Computed values

r2SCAN+rVV10 gives C12H22CoO6 (space group P-1) a spin splitting between the valence band edges of 0.40 eV and an opposite-spin CBM relative to the overall CBM of 0.28 eV.